## Te dissolved in Ru at 400 K
r²SCAN results
Gibbs energy of GB segregation: -0.981 eV
solute segregation energy at the strongest trapping site: -1.306 eV
lattice volume expansion per solute atom: 6.179 Å³